First-principles data

Within phonons alone in PBEsol, with the spins held in order, at 300 K, Rh2CoGa [Fm-3m] is found to have an electron-phonon resistivity ρ_e-ph at room temperature of 6.33 uOhm cm and a mean free path of conduction electrons at room temperature limited by lattice vibrations alone of 46.4 nm.
Co2VSn [Fm-3m] was studied in phonons alone in PBEsol, with the spins held in order, at 300 K, where its electron-phonon resistivity ρ_e-ph at room temperature equals 115.19 uOhm cm and its mean free path of conduction electrons at room temperature limited by lattice vibrations alone equals 1.4 nm.